Simulation summary

## Ba$_4$As$_3$ (space group I$\bar{4}$3d, #220)
r2SCAN meta-GGA results
net magnetic moment per f.u.: 0.37 μ_B

## BaNiZnF$_6$ (space group P312, #149)
r2SCAN meta-GGA results
remark: another spin order may be lower
net magnetic moment per f.u.: 2.00 μ_B

## La$_8$Bi$_7$IO$_{32}$ (space group P1, #1)
r2SCAN meta-GGA results
net magnetic moment per f.u.: 0.00 μ_B

## In$_2$SeS (space group P3m1, #156)
vdW-DF-cx results
net magnetic moment per f.u.: 0.00 μ_B

## MnCo$_2$Rh (space group F$\bar{4}$3m, #216)
r2SCAN meta-GGA results
net magnetic moment per f.u.: 8.69 μ_B

## PtRhO2 (space group R-3m)
r2SCAN meta-GGA results
net magnetic moment per f.u.: 0.00 μ_B

## Y$_4$PdCd (space group F$\bar{4}$3m, #216)
r2SCAN meta-GGA results
net magnetic moment per f.u.: 0.00 μ_B

## Ti$_3$AlSi$_5$ (space group Cmcm, #63)
r2SCAN meta-GGA results
net magnetic moment per f.u.: 0.00 μ_B

## SrPtH$_4$ (space group P4/mmm, #123)
r2SCAN meta-GGA results
net magnetic moment per f.u.: 0.00 μ_B

## Pu2Rh2In (space group P4/mbm)
GGA-PBEsol results
net magnetic moment per f.u.: 9.79 μ_B

## CaRu$_3$SnGe (space group P$\bar{6}$m2, #187)
PBEsol+SOC results
remark: another spin order may be lower
net magnetic moment per f.u.: 0.84 μ_B

## Li$_2$BaEuSb$_2$ (space group P$\bar{3}$m1, #164)
r2SCAN meta-GGA results
net magnetic moment per f.u.: 7.00 μ_B

## TiV$_2$NbO$_8$ (space group Cmmm, #65)
HSE06 hybrid DFT results
remark: another spin order may be lower
net magnetic moment per f.u.: 3.0 μ_B

## Ba$_7$Ti$_8$O$_{24}$ (space group Pm$\bar{3}$m, #221)
r2SCAN+rVV10 results
remark: the magnetic order is undecided
net magnetic moment per f.u.: 1.99 μ_B

## CsNdO2 (space group I41/amd)
GGA-PBE results
remark: another spin order may be lower
net magnetic moment per f.u.: 3.0 μ_B

## Re$_3$As$_7$ (space group Im$\bar{3}$m, #229)
GGA-PBE results
net magnetic moment per f.u.: 0.00 μ_B

## A15 V$_3$Ga (space group Pm$\bar{3}$n, #223)
r2SCAN meta-GGA results
net magnetic moment per f.u.: 0.00 μ_B

## Sc$_6$MgN$_2$ (space group P$\bar{3}$m1, #164)
r2SCAN meta-GGA results
remark: the magnetic order is undecided
net magnetic moment per f.u.: 0.00 μ_B

## Fe4Pt3Ni (space group P4/mmm)
PBEsol+SOC results
remark: another spin order may be lower
net magnetic moment per f.u.: 12.7 μ_B

## CaPt$_2$As$_2$ (space group P4/nmm, #129)
r2SCAN meta-GGA results
net magnetic moment per f.u.: 0.00 μ_B

## CdVO$_3$Cl (space group Pnma, #62)
HSE06 hybrid DFT results
net magnetic moment per f.u.: 0.00 μ_B

## KUVO$_6$ (space group Cmme, #67)
r2SCAN meta-GGA results
net magnetic moment per f.u.: 0.00 μ_B

## AlSeCl$_7$ (space group R3m, #160)
r2SCAN+D4 results
net magnetic moment per f.u.: 0.00 μ_B

## CsCoMnF$_6$ (space group Imma, #74)
PBE+U results
remark: another spin order may be lower
net magnetic moment per f.u.: 7.00 μ_B

## Ti2Mn3NiC (space group P4/mmm)
r2SCAN meta-GGA results
net magnetic moment per f.u.: 5.00 μ_B

## K$_7$Mo$_3$O$_{13}$ (space group P1, #1)
r2SCAN+U results
remark: the magnetic order is undecided
net magnetic moment per f.u.: 1.00 μ_B

## Ca$_3$Y$_5$ (space group P4/mmm, #123)
r2SCAN meta-GGA results
net magnetic moment per f.u.: 0.00 μ_B

## TiNb31N32 (space group Pm-3m)
r2SCAN meta-GGA results
net magnetic moment per f.u.: 0.00 μ_B

## GdAgSi (space group P$\bar{6}$2m, #189)
r2SCAN meta-GGA results
remark: other calculations of this phase find no net moment
net magnetic moment per f.u.: 7.05 μ_B

## ScCu$_2$O$_4$ (space group I4$_1$/a, #88)
GGA-PBEsol results
remark: other calculations of this phase find no net moment
net magnetic moment per f.u.: 0.81 μ_B

## ScNb3O6 (space group R-3c)
r2SCANh results
net magnetic moment per f.u.: 0.00 μ_B

## Mo$_7$B$_2$ (space group P2$_1$/m, #11)
r2SCAN meta-GGA results
net magnetic moment per f.u.: 0.00 μ_B